Calculated properties

| crystal | space group | system | method | remark | result |
|---|---|---|---|---|---|
| DyBi2O4I | P4/mmm | electrons | HSE06 hybrid DFT | - | peak τ-scaled power factor σS²/τ at 300 K 2.2 ×10¹⁰ W/(m K² s); peak τ-scaled power factor σS²/τ at 600 K 6.1 ×10¹⁰ W/(m K² s); peak τ-scaled power factor σS²/τ at 900 K 11 ×10¹⁰ W/(m K² s) |
| bismuth scandium oxide | #15 | electron transport | r2SCAN + spin-orbit coupling | - | peak τ-scaled power factor σS²/τ at 600 K 9.6 ×10¹⁰ W/(m K² s); peak τ-scaled power factor σS²/τ at 900 K 18 ×10¹⁰ W/(m K² s) |
| indium orthovanadate | #141 | electron transport | r2SCAN + spin-orbit coupling | - | peak τ-scaled power factor σS²/τ at 300 K 9.6 ×10¹⁰ W/(m K² s); peak τ-scaled power factor σS²/τ at 600 K 24 ×10¹⁰ W/(m K² s); peak τ-scaled power factor σS²/τ at 900 K 33 ×10¹⁰ W/(m K² s) |
| La₅Pb₃P | #193 | holes in the valence band | r2SCAN + spin-orbit coupling | The undoped crystal's own electrons and holes change the coefficient by 10 μV/K or more up to 10²⁰ per cm³ at 300 K, up to 10²¹ at 600 K and up to 10²¹ at 900 K, and the second set's often at heavier doping and lower temperature too. Those values, of which some even have their sign reversed, hang on the gap, and on giving electrons and holes the same relaxation time. r2SCAN can close a real gap. HSE06 gives these bands no gap | peak τ-scaled power factor σS²/τ at 300 K 5.7 ×10¹⁰ W/(m K² s); peak τ-scaled power factor σS²/τ at 600 K 3.9 ×10¹⁰ W/(m K² s); peak τ-scaled power factor σS²/τ at 900 K 1.4 ×10¹⁰ W/(m K² s) |